Computed values

hexagonal GaPt2Y (No. 194) / r2SCAN meta-GGA / ħω_p (intraband, unscreened) 4.99 eV / minimum unscreened ħω_p over polarizations 4.19 eV / first (lowest) plasmon energy 13.67 eV / localized surface plasmon resonance quality factor −ε_1/ε_2 at 633 nm 0.40 / solar-weighted absorptance of an optically thick sample 39 % / luminous transmittance of a 10 nm thick film 36 %
monoclinic RhSeI (No. 11) / HSE06 hybrid DFT / calculated E_g (monolayer) 1.89 eV
monoclinic BiDyK2Te4 (No. 10) / r2SCAN+rVV10 / enthalpy of formation -1.19 eV atom⁻¹
trigonal PbRbP (No. 156) / r2SCAN+rVV10 / conduction-band density-of-states effective mass 0.19 mₑ / effective density of states for electrons at T = 300 K 2.1e+18 cm^-3 / energy offset of the second conduction band from the first 2.27 eV / hole effective mass 0.56 mₑ / m_h* (DOS) 1.7 mₑ / N_V (300 K) 5.7e+19 cm^-3
YPd4Au3O12 (Im-3) / r2SCAN meta-GGA / reflectance at a wavelength of 450 nm 30 % / reflectance at a wavelength of 550 nm 35 % / reflectance at a wavelength of 633 nm 32 % / reflectance at a wavelength of 650 nm 33 %
Sr2ZrAlO6 (I4/mmm), N substituting for O, 1 in 18 / MACE-MPA-0 (machine-learned potential) / substitutional energy 4.26 eV
amorphous Zr79Ba21 oxide / r2SCAN+rVV10 (remark: a learned potential made the glass) / 300 K min. thermal conductivity (Cahill-Pohl) 0.91 W m-1 K-1 / Cahill-Pohl minimum thermal conductivity at high temperature 1.0 W m-1 K-1 / longitudinal elastic wave speed 5.28 km/s / transverse acoustic velocity 2.78 km/s
monoclinic AlGaY4 (No. 15) / r2SCAN meta-GGA / μ_0M_s 0.13 T / spin polarization P at the Fermi energy 19 %
trigonal Cu2Mg2Sr3P4 (No. 164), absolute temperature 300 K / r2SCAN meta-GGA / lattice contribution to the thermal conductivity along a within one grain of size 100 nm 3.6 W m-1 K-1 / lattice thermal conductivity κ_L of an individual 100 nm crystallite along the b axis 3.6 W m-1 K-1 / c-axis κ_ph within one 100 nm crystallite 2.1 W m-1 K-1
TiW3B4 (Pmm2) / r2SCAN meta-GGA / V_zz(Ti) 0.24 ×10²¹ V/m² / η_Q(Ti) 0.78 / modulus of the titanium nuclear quadrupole coupling e²Qq/h 1.42 MHz / highest nuclear quadrupole resonance frequency of titanium 0.284 MHz
tetragonal Ga2In6Ba (No. 123) / MACE-MPA-0 (machine-learned potential) (remark: doubtful: it relaxed to a cell whose proportions differ from the given one's by over 8%) / cell volume per atom 27.4 Å3/atom
Mg31NiO32 (Pm-3m) / r2SCAN+U / energy above the convex hull 1 meV atom⁻¹ / volumetric mass density 3.70 g cm⁻³